First-principles data

r2SCAN+rVV10 run on merenskyite (palladium ditelluride) finished: volume of the unit cell (3 atoms) = 73.66 Å³
DFT-r2SCAN run on AsBrMgSr (space group P4/nmm) finished: volume of the unit cell (8 atoms) = 217.1 Å³
DFT-PBEsol run on FeHfMgSc (space group P4mm) finished: volume of the unit cell (Z = 1) = 75.00 Å³
DFT-PBEsol run on HfPt7 (space group Fmmm) finished: volume of the unit cell (Z = 4) = 493.7 Å³
HISS run on Co6GeSi2Zn3 (space group Cmmm) finished: volume of the unit cell = 258.2 Å³, number of formula units Z = 2, volume per atom = 10.76 Å³
MACE-MPA-0 (machine-learned potential) run on HfW5CN5 (space group P3m1) finished: volume of the unit cell (12 atoms) = 124.8 Å³, volume per atom = 10.40 Å³
PET-MAD-S 1.6 (machine-learned potential) run on silver indium selenide (AgInSe2) (space group R3m) finished: volume of the unit cell (hexagonal axes, 12 atoms) = 338.3 Å³
EAM (force field) run on CoFe (space group R-3m) finished: volume of the unit cell (hexagonal axes) = 67.76 Å³, number of formula units Z = 3
r2SCAN+rVV10 run on K8Bi2Po (space group Immm) finished: volume of the unit cell = 908.8 Å³, number of formula units Z = 2, volume per atom = 41.31 Å³
DFT-r2SCAN run on cubic O3SnTi (space group Pm-3m) finished: volume of the unit cell = 60.02 Å³, number of formula units Z = 1, volume per atom = 12.00 Å³
DFT-PBEsol run on Au2PdY4Zn (space group R-3m) finished: volume of the unit cell (hexagonal axes) = 524.8 Å³, number of atoms in the cell = 24, volume per atom = 21.87 Å³
r2SCAN+SOC run on F3KLi2 (space group Immm) finished: volume of the unit cell = 136.5 Å³, number of atoms in the cell = 12, volume per atom = 11.37 Å³
DFT-r2SCAN run on MnFe6Co4Al (space group Pmm2) finished: volume of the unit cell (24 atoms) = 283.4 Å³
MACE-MPA-0 (machine-learned potential) run on Cu2AsBr (space group R3m) (remark: doubtful: it relaxed to a cell whose proportions differ from the given one's by over 8%) finished: volume of the unit cell (hexagonal axes, 12 atoms) = 264.4 Å³
DFT-HSE06 run on Fe8PtGa7Te8O48 (space group P312) finished: volume of the unit cell = 766.1 Å³, number of atoms in the cell = 72
r2SCAN+rVV10 run on YCo3B2 (space group P6/mmm) finished: volume of the unit cell (6 atoms) = 64.02 Å³